First-principles data

Q: What does r2SCAN+SOC give for CsTaO3 [Pm-3m]?
A: The unit-cell volume (5 atoms) is 69.37 Å³ and the volume per atom is 13.87 Å³.

Task: estimate the rev-vdW-DF2 result for Sb2S2Se [No. 160].
Answer: conventional cell volume (hexagonal axes) 378.2 Å³ and number of atoms in the cell 15

Q: What does PBEsol give for W2GeSi3 [No. 6]?
A: The volume of the unit cell is 165.1 Å³ and the number of formula units Z is 2.

Q: What does vdW-DF3-opt1 give for Ag5SnSb [No. 123]?
A: The unit-cell volume is 141.9 Å³, the number of atoms in the cell is 7 and the volume per atom is 20.28 Å³.